First-principles data

Calculations on Sr₂Pt₄Zn₃Ga [C222] with r²SCAN+SOC yield a N(E) within ~0.4 eV of EF of 0.327 states/eV per atom. Calculations on K₄HgBr₆ [P4/mnc] with r²SCAN+rVV10 yield an E_hull of 0.0 meV atom⁻¹, a cohesive energy of 2.81 eV/atom, a crystal density of 4.08 g/cc and a ΔHf (incl. SOC) of -1.599 eV/atom. With DFT (r2SCAN), we obtain for SrLaAuZn [P4mm] a reflectivity (450 nm) of 51 %, a reflectivity (550 nm) of 64 %, a reflectivity (633 nm) of 63 % and a reflectivity (650 nm) of 64 %. Calculations on Ta8Al [R-3] with DFT (r2SCAN) yield a G of 52 GPa and a Young's modulus (Y) of 143 GPa. Calculations on Ti₃Ge [I4/mmm] with hybrid DFT (HSE06) yield a volume of 16.0 A^3/atom. Calculations on Cu₃TaTe₄ [P4̄3m] with r²SCAN+rVV10 yield an incompressibility of 38 GPa. Calculations on HfZrTa2Ge2 [I4mm] (+1% uniaxial strain along [110], other dimensions held) with MACE-MPA-0 (machine-learned potential) yield an E(ε) − E(0) of 1.892 meV atom⁻¹ and a σ (uniaxial, tension positive) of 3.202 GPa. With r²SCANh, we obtain for ordered Sc₀.₅Al₀.₅N [Pmmm] a calculated direct band gap of 1.765 eV. With PBEsol+U, we obtain for Tl₄MnPbF₁₂ [R3̄m] (at 6 gigapascals) a maximum atom-resolved spin moment of 2.917 μB. With DFT (r2SCAN), we obtain for AgTaTeO6 [P-31c] an electron effective mass in the ab plane of 0.45 m₀ and a me* along c of 8.0 m₀. Calculations on Bi₃InSe₆ [R3m] with r²SCAN+rVV10 yield an E_f of -0.49 eV/atom. Calculations on CdSb [Pbca] with r²SCAN+rVV10 yield a Cd 4d PDOS per atom integrated over occupied states of 10, an occupied Cd 4d band center relative to the valence band maximum of -9.20 eV, a Sb 5s PDOS per atom integrated over occupied states of 1.8, an occupied Sb 5s band center relative to the valence band maximum of -9.47 eV, a Sb 5p PDOS per atom integrated over occupied states of 4.1 and an occupied Sb 5p band center relative to the valence band maximum of -2.69 eV.